First-principles data

Formula  Space group  Theory  Result
orthorhombic Mg2Au3Ag3  Immm, No. 71  DFT-r2SCAN  volume of the conventional unit cell (16 atoms) 280.2 Å³
monoclinic FrRbK2BrCl3  Pm, No. 6  DFT-r2SCAN  unit cell volume (Z = 1) 296.8 Å³
trigonal Hf3TiC2Ge2  P3m1, No. 156  optB88-vdW  unit cell volume 123.4 Å³; number of formula units Z 1
orthorhombic Mg2In3As3Te2  Imm2, No. 44  r2SCAN+rVV10  unit cell volume 601.0 Å³; number of atoms in the cell 20